| Formula | Space group | Method | Remark | Result |
|---|---|---|---|---|
| Fe3PdN | Pm-3m | DFT (PBEsol) | - | cell volume V (Z = 1) 54.82 Å³ |
| Ca3 Li1 Mg5 P5 S1 | No. 156 | HSE06 hybrid DFT | - | cell volume V 315.9 Å³; number of formula units Z 1 |
| ScHf2ZrC3N | R3m | r2SCAN meta-GGA | - | cell volume V (hexagonal axes, 24 atoms) 298.8 Å³; volume per atom 12.45 Å³ |
| B1 Na3 O7 Si1 Sn1 | No. 11 | r2SCAN meta-GGA | - | cell volume V (Z = 2) 316.7 Å³ |
| B2 Cd3 O14 P2 Zn3 | No. 1 | SevenNet-l3i5 (machine-learned potential) | - | cell volume V 302.8 Å³; number of atoms in the cell 24 |
| F6 Li1 Mn1 Ni1 | No. 15 | PBE+U | - | cell volume V (Z = 4) 394.6 Å³ |
| Ca2 O3 V1 | No. 71 | PET-OMat-S (machine-learned potential) | - | cell volume V (12 atoms) 154.4 Å³; volume per atom 12.86 Å³ |
| Co1 Ni1 Ru2 | No. 8 | SevenNet-l3i5 (machine-learned potential) | - | cell volume V (8 atoms) 98.67 Å³; volume per atom 12.33 Å³ |
| H1 Nb1 Se4 W1 | No. 187 | optB86b-vdW | - | cell volume V 131.2 Å³; number of formula units Z 1 |
| Nb1 Ni1 P1 | No. 62 | DFT (PBE) | - | cell volume V 156.8 Å³; number of atoms in the cell 12 |
| MgAl2 | Fd-3m | r2SCAN meta-GGA | - | cell volume V (24 atoms) 441.1 Å³; volume per atom 18.38 Å³ |
| C7H7NO6Zn | No. 15 | r2SCAN+rVV10 | - | cell volume V (Z = 4) 801.7 Å³ |
| Ag1 Cu1 Li2 O4 Sr2 | No. 5 | HSE06 hybrid DFT | - | cell volume V (40 atoms) 589.1 Å³ |
| Pb3 S1 Se3 Zn1 | No. 38 | HSE06 hybrid DFT | - | cell volume V 449.1 Å³; number of atoms in the cell 16 |
| Be1 Ca7 | No. 187 | r2SCAN meta-GGA | - | cell volume V (8 atoms) 303.4 Å³ |
| Cr6 Ta7 | No. 166 | r2SCAN+rVV10 | - | cell volume V (hexagonal axes) 585.9 Å³; number of atoms in the cell 39; volume per atom 15.02 Å³ |
| K3BAsP | Cc | r2SCAN meta-GGA | - | cell volume V 720.4 Å³; number of formula units Z 4 |
| Nb1 W2 | No. 69 | DFT (PBE) | - | cell volume V (Z = 4) 200.2 Å³ |
| Mg1 O4 Sn1 Zn1 | No. 8 | r2SCAN meta-GGA | doubtful: two programs disagree under PBEsol | cell volume V (14 atoms) 177.6 Å³ |
| chalcopyrite CuAlS2 | I-42d | HSE06 hybrid DFT | - | cell volume V (Z = 4) 298.7 Å³ |
| C14 HfMn2 | - | r2SCAN meta-GGA | - | cell volume V 190.1 Å³; number of atoms in the cell 12; volume per atom 15.84 Å³ |
| K2Pb2O3 | I213 | r2SCAN meta-GGA | - | cell volume V 603.4 Å³; number of atoms in the cell 28; volume per atom 21.55 Å³ |
| Ca2ScAlO5 | Cc | r2SCAN meta-GGA | - | cell volume V (Z = 4) 460.1 Å³; volume per atom 12.78 Å³ |
| AlWN3 | Ama2 | PET-OMAD-S (machine-learned potential) | - | cell volume V (Z = 4) 260.7 Å³ |